Calculated properties

According to r2SCAN meta-GGA, Ir3Si2Sr3 (No. 62) has a plasma frequency ωp of 2.32 eV, an rms Fermi velocity ⟨v_F²⟩^(1/2) of 3.31 ×10⁵ m/s, an interconnect figure of merit ρλ of 32.8 ×10⁻¹⁶ Ω m², an ωp,min of 1.55 eV, a Drude plasma energy (maximum over directions) of 3.22 eV and a resistivity scaling figure of merit ρλ for the best axis of 18.0 ×10⁻¹⁶ Ω m².
According to HSE06 hybrid DFT, the (11-20) surface of SrAs2O6 (P-31m) (ending in 2 O over O, from the bulk band edges) has a valence band maximum below the vacuum level of 8.9 eV.
At the r2SCAN meta-GGA level, Fe2IrZn (No. 123) shows an unscreened intraband plasma energy of 5.51 eV, a lowest of the three principal unscreened plasma energies of 4.82 eV, a lowest plasmon excitation energy of 16.21 eV, a −ε1/ε2 at 633 nm of 0.32, a solar-weighted absorptance of an optically thick sample of 36 % and a luminous transmittance T_lum for a 10 nm thin film of 19 %.
At the r2SCAN meta-GGA level, AlRuW (No. 63) (remark: metallic, and in good metals electrons carry most of the heat) shows a Pugh's ratio B/G of 1.83, a longitudinal wave velocity of 5.94 km s⁻¹, a speed of sound (transverse waves) of 3.34 km s⁻¹, an average elastic wave velocity vm of 3.72 km s⁻¹, a Debye temperature of 456 K and a minimum phonon thermal conductivity of 1.2 W m⁻¹ K⁻¹.
At the r2SCAN+U level, AgCoF6Ru (No. 163) shows an energy above the convex hull of 56 meV/atom and a calculated density of 4.93 g/cm³.
At the r2SCAN meta-GGA level, AgPt5Y6 (No. 71) shows a minimum Y–Pt interatomic distance of 2.97 Å and a minimum Y–Ag interatomic distance of 3.06 Å.
According to r2SCAN meta-GGA, O_i at the C49-TiSi2(021)/Si(110) interface (sheet concentration of 0.6×10¹⁴ atoms/cm²) (remark: another sort of site lies lower; the contact is strongly strained; an idealized interface; this method failed its lab check) has an energy change on moving the impurity from bulk silicon to the interface of -1.63 eV and a segregation energy from bulk C49-TiSi2 of -3.37 eV.
According to DFT-LDA, Ag2CoCu (No. 123) (at the lattice parameters of CoPt2Cu) has a magnetization M of 0.4 μB/atom.
According to r2SCAN meta-GGA, C3Ge3Mo2Nb4 (No. 15) has a DOS at EF of 0.51 per eV per atom.
At the GGA-PBEsol level, InN2Sc (No. 156) (remark: doubtful) shows a directionally averaged hole effective mass (harmonic mean) of 0.934 m0.
At the GGA-PBEsol level, the (010) surface of InGaAl2P2Sb2 (Cm) (8.3 Å film) shows a valence band maximum below the vacuum level of 4.7 eV.
At the r2SCAN+rVV10 level, non-crystalline 56.5SiO2-30.5CaO-13Al2O3 (mol%) (remark: a learned potential made the glass) shows a constant-volume specific heat (harmonic approximation, 100 K) of 0.282 kJ/(kg K), a constant-volume specific heat (harmonic approximation, 150 K) of 0.436 kJ/(kg K), a constant-volume specific heat (harmonic approximation, 200 K) of 0.561 kJ/(kg K), a constant-volume specific heat (harmonic approximation, 250 K) of 0.661 kJ/(kg K), a constant-volume specific heat (harmonic approximation, 300 K) of 0.743 kJ/(kg K) and a constant-volume specific heat (harmonic approximation, 400 K) of 0.862 kJ/(kg K).
According to r2SCAN meta-GGA, Al5BaPdPt (No. 44) has an ε′(633 nm) of -4.1 and an imaginary part of the dielectric function at 633 nm of 16.
At the r2SCAN meta-GGA level, Cu2Se3Si (No. 36) (remark: signs depend on the cell's orientation) shows a clamped-ion electro-optic coefficient r33 of -2.34 pm/V, a clamped-ion electro-optic coefficient r51 of 1.41 pm/V, a clamped-ion electro-optic coefficient r13 of 1.59 pm/V, a clamped-ion electro-optic coefficient r42 of 0.96 pm/V and a clamped-ion electro-optic coefficient r23 of 1.10 pm/V.
According to HSE06 hybrid DFT, FePbF6 (R-3) (on the lattice of FeSnF6) (remark: doubtful) has a calculated VBM–CBM gap of 0.5 eV.
At the r2SCAN+rVV10 level, a Nb4N5(100) [I4/m]/Cu3Al(021) [Pmmn] stack shows a work per unit area to separate the interface into two free surfaces of 2.00 J m-2, a shortest interatomic distance across the interface of 1.91 Å and a contact potential Vc of -1.52 eV.
According to r2SCAN meta-GGA, BaSi4Sr (No. 62) has an EFG tensor eigenvalue Vzz for Ba of 3.20 ×10²¹ V/m², an EFG asymmetry parameter η at the Ba site of 0.31, a magnitude of the Ba quadrupole coupling constant of 18.3 MHz, a highest Ba NQR frequency of 9.28 MHz, an EFG tensor eigenvalue Vzz for Sr of 2.03 ×10²¹ V/m² and an EFG asymmetry parameter η at the Sr site of 0.50.
According to r2SCAN meta-GGA, the (101) surface of Zr2Al (I4/mcm) has a work function φ of 3.6 eV.
According to PBEsol+SOC, CoSn (No. 63) has a D(E) averaged from about 0.4 eV below to about 0.4 eV above EF of 1.113 states/eV per atom.
According to GGA-PBEsol, Al5Ni2Pt2Ru (No. 99) has a lowest zone-center optical phonon frequency (negative if imaginary) of 59.03 cm⁻¹.
According to r2SCAN shifted to the HSE06 gap, BeCdSe2 (No. 31) has a calculated excess of the optical onset over the energy gap of 0.27 eV, a lowest photon energy with direct absorption coefficient α_dir ≥ 10 μm⁻¹ of 3.59 eV, a direct absorption coefficient at 589 nm of 0.00 per μm and a η_max of an ideal 0.5 μm thick solar cell (direct transitions only) of 10.3 %.
According to HSE06 hybrid DFT, Cd2K2Li2SSe3 (No. 5) (at the lattice parameters of Rb2Li2Cd2Se3S) has a calculated Eg (direct) of 2.442 eV.
At the r2SCAN meta-GGA level, the (010) surface of Cr2Cu5O10 (No. 2) (outermost layer O (out of CuO), subsurface O (out of CrO), Cr (out of CrO), O, Cu (out of CuO) and O) shows a mean in-plane tensile surface stress of 0.3 N/m.
According to r2SCAN+rVV10, Ag2BaCl6Rb2 (No. 12) has an energy above the convex hull of 98 meV/atom, a cohesive energy of 3.45 eV atom⁻¹ and a calculated density of 3.45 g/cm³.